[r²SCAN] B₃PSb₂ (P3m1): volume of the conventional unit cell = 95.53 Å³, number of formula units Z = 1, volume per atom = 15.92 Å³
[vdW-DF2] CaCu₂Zn₂ (I4/mmm): conventional cell volume (10 atoms) = 195.7 Å³
[PBEsol] silver(I) perrhenate (AgReO₄) (I4₁cd): conventional cell volume = 1606 Å³, number of formula units Z = 16
[N12] Ta₇Zn₆ (R-3m): cell volume (hexagonal axes, Z = 3) = 609.2 Å³, volume per atom = 15.62 Å³